formula	symmetry	case	theory	remark	result
Co2FeAl	Fm-3m	+0.8% biaxial strain in the (110) plane	r²SCAN	-	mean in-plane stress, positive in tension 3.414 GPa
yttrium nickel gallium germanide Y₂Ni₂Ga₇Ge	I4mm, tetragonal	-	r²SCAN	-	net moment 0.00 μB/atom
PdPtIn3Ga	Pma2	2 + 2 superlattice	PET-MAD-S 1.6 (machine-learned potential)	-	bulk modulus 90 GPa
Hf-Nb-Cu compound HfNb₂Cu	P4/mmm, tetragonal	cell parameters taken from HfZr₂Cu	HSE06	-	density of states within about 0.2 eV of the Fermi level 0.679 states/eV per atom; mean Fermi velocity 4.612 10⁵ m/s
α-VIr	Cmmm, orthorhombic	uniaxial [010] strain of +2.4%	LDA	without LO-TO splitting	top optical phonon 346 cm-1
cesium thorium telluride Cs₂Th₂Te₅	Cmce, orthorhombic	-	r²SCAN+rVV10	-	density 6.46 g/cm³; energy above competing phases -26 meV/atom; cohesive energy 4.45 eV/atom
Y3ZrIn4	P4/mmm	-	r²SCAN	-	site moments (Zr) 0.49 μB
Y-Mg-Pd compound Y₂MgPd₂	P4/mbm, tetragonal	-	r²SCAN	-	states at the Fermi level per eV per atom of its element (Y 4d) 1.14; states at the Fermi level per eV per atom of its element (Pd 4d) 0.12
copper gallium aluminum selenide Cu₂GaAlSe₄	I4̄, tetragonal	mobile electrons	r²SCAN + spin-orbit coupling	-	Seebeck coefficient at 600 K (doping 1e+18 per cm³) -326 μV/K; Seebeck coefficient at 600 K (doping 1e+19 per cm³) -149 μV/K; Seebeck coefficient at 600 K (doping 1e+20 per cm³) -62 μV/K
strontium gallium oxide Sr₂Ga₂O₅	Pbca, orthorhombic	-	r²SCAN	without LO-TO splitting	top optical phonon 753 cm-1
cesium rubidium sodium iodide CsRbNa₂I₄	P2/m, monoclinic	-	r²SCAN+rVV10	-	electron mass (normal to the ab plane) 0.32 m_e; electron mass (along b) 0.34 m_e; electron mass (along a) 0.34 m_e
Ca₄Mg[B₄O₆(OH)₆](CO₃)₂	C2/m, monoclinic	free holes	HSE06 + spin-orbit coupling	The holes are so heavy that they may hop rather than move in bands, which the calculation assumes	highest power factor over relaxation time (300 K) 5.6 ×10¹⁰ W/(m K² s); highest power factor over relaxation time (600 K) 8.5 ×10¹⁰ W/(m K² s); highest power factor over relaxation time (900 K) 10 ×10¹⁰ W/(m K² s)